Task: estimate the hybrid DFT (HSE06) result for Mo(Si) in amorphous O0.6667Si0.3333 (mean over sites) (remark: this method missed its lab check; a learned potential made the glass; HSE06 spreads holes too much in silica).
Answer: vertical charge transition level above the VBM, charge 0 to +1 2.01 eV, E_CBM − ε_vert(0→+1) 5.48 eV, vertical charge transition level above the VBM, charge -1 to 0 4.07 eV and E_CBM − ε_vert(-1→0) 3.42 eV

Q: What does DFT (r2SCAN) give for Sc6CuIn3 [P2_1/m, no. 11]?
A: The highest spin moment in any atom-centred sphere is 0.44 μ_B.

Q: What does hybrid DFT (HSE06) give for I on Se's site in Ga2SbSe4 [P4/nnc]?
A: The E(1+/3−) - E_VBM is 1.79 eV and the E_CBM - E(1+/3−) is 0.69 eV.

Task: estimate the DFT (r2SCAN) result for LaCo2Ni [R3m, no. 160].
Answer: rigidity modulus 18.9 GPa, Young's modulus 52.8 GPa, Poisson coefficient 0.40, density ρ 7.43 g cm⁻³, B 86.5 GPa and elastic anisotropy index Aᵁ 58

Task: estimate the hybrid DFT (HSE06) result for Hf(Zr) in amorphous O0.6364Zr0.1818Al0.1818 (remark: this method missed its lab check; a learned potential made the glass; only 3 of 6 sites gave a value).
Answer: 1σ site-to-site variation in the vertical trap level above EV, charge state change +1 to 0 0.39 eV

Task: estimate the CHGNet 0.3.0 (machine-learned potential) result for Zr3Sn [P63/mmc].
Answer: lowest ω_opt(Γ) (< 0 if imaginary) 33.26 cm-1

Q: What does DFT (r2SCAN) give for Mg4V2O9 [P-3c1, no. 165]?
A: The energy separation between the two highest valence bands is 0.00 eV.

Q: What does hybrid DFT (HSE06) give for HfRh5 [Cmmm, no. 65] (+1% biaxial strain in the (001) plane, other dimensions held)?
A: The DOS within ~0.2 eV of EF is 0.716 states/eV per atom, the strain-induced change in total energy is 5.085 meV/atom and the average in-plane normal stress (+ tensile, − compressive) is 5.444 GPa.

Task: estimate the r2SCAN+rVV10 result for the (110) surface of Ag2InGaSe4 [I-4] (ending in AgGaSe2 over Se, from the bulk band edges).
Answer: surface ionization potential 5.69 eV

Q: What does SevenNet-0 (machine-learned potential) give for Na4CuI5 [R-3m]?
A: The average volume per atom is 31.5 Å³ per atom.

Task: estimate the SOGGA11 result for SrBeSbH [P3m1, no. 156] (+1.5% uniaxial strain along [0001]) (remark: without LO-TO splitting).
Answer: highest Γ-point phonon frequency 1420 cm-1

Task: estimate the r2SCAN+rVV10 result for AgBr(100) (Fm-3m)/NaBr(100) (Fm-3m), coincidence cell 2.
Answer: interface separation energy 0.351 J/m², shortest interatomic distance across the interface 2.87 Å and interfacial dipole 1.00 eV

Task: estimate the DFT (r2SCAN) result for La6FePd2 [P2_1/c, no. 14].
Answer: net magnetic moment μ 0.12 μ_B/atom

Q: What does DFT (r2SCAN) give for PbFCl-type EuOCl [P4/nmm]?
A: The plasma frequency is 0.42 eV, the Fermi velocity vF (rms) is 0.77 ×10⁵ m/s, the bulk resistivity × electron mean free path is 243 ×10⁻¹⁶ Ω m², the smallest intraband plasma frequency is 0.07 eV, the maximum plasma frequency is 0.52 eV and the ρ0λ along the best axis is 164 ×10⁻¹⁶ Ω m².

Q: What does r2SCAN+U give for Sr3Fe2O7 [I4/mmm, no. 139] (remark: without LO-TO splitting)?
A: The highest Γ-point phonon frequency is 552 cm-1.

Task: estimate the PBEsol+DMFT at 600 K with a fixed double counting result for NbFeSn [F-43m, no. 216] (double counting: fixed, bands: pbesol, kelvin: 600).
Answer: percentage of magnetic-ion-derived states at the poorer edge of the DMFT gap Eg, reported as 0 if Eg is zero or set by a wide band 0.00 %